Task: estimate the MACE-MPA-0 (machine-learned potential) result for Ti4Ir2Si3Ge in Amm2.
Answer: volume of the unit cell 294.6 Å³, number of atoms in the cell 20 and volume per atom 14.73 Å³

Task: estimate the r2SCAN+rVV10 result for Cs4Sn3Br12 in R-3m, No. 166.
Answer: unit-cell volume (hexagonal axes, Z = 3) 2092 Å³

Q: What does DFT-PBEsol give for Cu3TaSe3S in R3m, No. 160?
A: The unit cell volume (hexagonal axes, Z = 3) is 510.2 Å³.

Task: estimate the r2SCAN+rVV10 result for Rb4LiCl5 in P4/m.
Answer: cell volume 281.6 Å³ and number of formula units Z 1

Task: estimate the r2SCAN+U result for FePdSn2O6 in Cmmm.
Answer: cell volume V (20 atoms) 242.4 Å³ and volume per atom 12.12 Å³

Task: estimate the DFT-PBE result for alpha-samarium(III) sulfide.
Answer: unit-cell volume (Z = 4) 460.2 Å³

Q: What does GFN1-xTB (tight binding) give for Nb4Se7S in P3m1, No. 156 (remark: doubtful: it relaxed to a cell whose proportions differ from the given one's by over 8%)?
A: The cell volume V is 205.0 Å³ and the number of atoms in the cell is 12.

Task: estimate the DFT-PBEsol result for Ta2NbB4 in Immm, No. 71.
Answer: unit cell volume (14 atoms) 143.1 Å³

Task: estimate the DFT-r2SCAN result for Sr3CaO4 in Pm-3m, No. 221.
Answer: cell volume V 131.2 Å³ and number of atoms in the cell 8

Task: estimate the DFT-r2SCAN result for Cs2PdSb2 in P4/mmm.
Answer: unit cell volume 870.0 Å³, number of atoms in the cell 20 and volume per atom 43.50 Å³

Q: What does PET-OMAD-S (machine-learned potential) give for Cd3SnS3Se in R3m, No. 160?
A: The volume of the conventional unit cell (hexagonal axes, 24 atoms) is 511.2 Å³ and the volume per atom is 21.30 Å³.

Task: estimate the DFT-PBEsol result for HfTa3 in Cmmm.
Answer: unit cell volume (8 atoms) 147.7 Å³

Task: estimate the DFT (LDA) result for Na3HF2 in C2/m, No. 12.
Answer: volume of the conventional unit cell 278.6 Å³ and number of formula units Z 4

Task: estimate the DFT-PBEsol result for SnGeSi3 in R3m, No. 160.
Answer: unit cell volume (hexagonal axes) 695.6 Å³ and number of atoms in the cell 30

Task: estimate the rev-vdW-DF2 result for BP in P-6m2.
Answer: unit cell volume (4 atoms) 64.34 Å³

Q: What does DFT-r2SCAN give for D019 Mg3Y?
A: The volume of the unit cell is 200.5 Å³, the number of atoms in the cell is 8 and the volume per atom is 25.06 Å³.

Q: What does PET-OMat-S (machine-learned potential) give for ZnPbP2 in Aem2, No. 39?
A: The unit cell volume is 787.7 Å³ and the number of formula units Z is 8.

Task: estimate the DFT-r2SCAN result for LaMgPtGe2 in I-4m2.
Answer: conventional cell volume 200.3 Å³ and number of atoms in the cell 10

Q: What does DFT-PBEsol give for Sc3Hf2TaIr6 in Cmmm, No. 65?
A: The unit-cell volume is 395.4 Å³ and the number of atoms in the cell is 24.

Q: What does GFN1-xTB (tight binding) give for SnSi in Pmma?
A: The volume of the conventional unit cell is 217.7 Å³ and the number of atoms in the cell is 8.

Q: What does DFT-PBEsol give for Sr2CaPdAl3Ge2 in Amm2?
A: The volume of the unit cell (Z = 2) is 388.2 Å³ and the volume per atom is 21.57 Å³.

Task: estimate the DFT-r2SCAN result for LiYAuGa in F-43m, No. 216.
Answer: unit cell volume (Z = 4) 291.8 Å³

Task: estimate the DFT-r2SCAN result for KGaH2 in Pnma, No. 62.
Answer: unit cell volume 284.5 Å³ and number of atoms in the cell 16

Q: What does PET-OMat-S (machine-learned potential) give for PbGeC2 in P63mc, No. 186?
A: The cell volume is 123.8 Å³ and the number of atoms in the cell is 8.

Q: What does PET-OMAD-S (machine-learned potential) give for ScInN2 in Amm2, No. 38?
A: The conventional cell volume is 285.4 Å³, the number of formula units Z is 6 and the volume per atom is 11.89 Å³.

Q: What does DFT-r2SCAN give for LiTi2Ga in Fm-3m, No. 225?
A: The unit cell volume is 251.8 Å³ and the number of formula units Z is 4.

Q: What does r2SCAN+U give for KAgMo3O10 in Pnma?
A: The cell volume is 847.8 Å³, the number of atoms in the cell is 60 and the volume per atom is 14.13 Å³.

Task: estimate the SevenNet-l3i5 (machine-learned potential) result for alpha-cadmium sulfate.
Answer: unit-cell volume (Z = 2) 157.5 Å³

Task: estimate the DFT-r2SCAN result for Co21B6Sb2 in Fm-3m, No. 225.
Answer: unit cell volume 1158 Å³ and number of atoms in the cell 116

Q: What does DFT-r2SCAN give for Nb5W4 in I4/mmm, No. 139?
A: The cell volume (Z = 2) is 305.1 Å³.

Q: What does DFT (LDA) give for tetragonal lead titanate in P4mm, No. 99?
A: The volume of the unit cell is 60.03 Å³ and the number of formula units Z is 1.

Q: What does DFT-r2SCAN give for Nd2BiO2 in I4/mmm, No. 139?
A: The volume of the conventional unit cell (10 atoms) is 224.6 Å³.